{"formula": "Ta5VC6", "sg": "C2/m", "xc": "PET-OMat-S (machine-learned potential)", "volume of the conventional unit cell [Å³]": 262.6, "number of formula units Z": 2, "volume per atom [Å³]": 10.94}
{"formula": "LaRhPtAl", "sg": "Cmcm", "xc": "DFT-r2SCAN", "volume of the conventional unit cell [Å³]": 324.0, "number of atoms in the cell": 16}
{"formula": "PdClF", "sg": "Pmn21", "xc": "DFT-r2SCAN", "volume of the conventional unit cell (Z = 2) [Å³]": 103.5, "volume per atom [Å³]": 17.25}
{"formula": "V₂Al", "sg": "No. 140", "xc": "PET-OMat-S (machine-learned potential)", "volume of the conventional unit cell [Å³]": 175.7, "number of formula units Z": 4, "volume per atom [Å³]": 14.65}
{"formula": "PbGe8Si3", "sg": "P3m1", "xc": "DFT (LDA)", "volume of the conventional unit cell [Å³]": 277.5, "number of atoms in the cell": 12, "volume per atom [Å³]": 23.12}
{"formula": "BiSbSeTe₂", "sg": "No. 8", "xc": "PBE+D3(BJ)", "volume of the conventional unit cell [Å³]": 305.4, "number of atoms in the cell": 10}
{"formula": "CsBe4P3", "sg": "P4/mmm", "xc": "DFT-r2SCAN", "volume of the conventional unit cell (Z = 1) [Å³]": 137.1}
{"formula": "V₅B₂P", "sg": "No. 140", "xc": "DFT-r2SCAN", "volume of the conventional unit cell [Å³]": 343.7, "number of atoms in the cell": 32}
{"formula": "Cd₄Mn₂S₃Se₃", "sg": "No. 156", "xc": "DFT-r2SCAN", "volume of the conventional unit cell [Å³]": 313.0, "number of formula units Z": 1}
{"formula": "Sc₃In₂Sn", "sg": "No. 123", "xc": "DFT-PBEsol", "volume of the conventional unit cell [Å³]": 130.2, "number of atoms in the cell": 6}
{"formula": "PdGe₂Te₂I₂Br₂", "sg": "No. 164", "xc": "rev-vdW-DF2", "volume of the conventional unit cell [Å³]": 273.9, "number of atoms in the cell": 9, "volume per atom [Å³]": 30.43}
{"formula": "ScBi2Sb", "sg": "Cmc21", "xc": "DFT-PBEsol", "volume of the conventional unit cell [Å³]": 421.7, "number of formula units Z": 4, "volume per atom [Å³]": 26.36}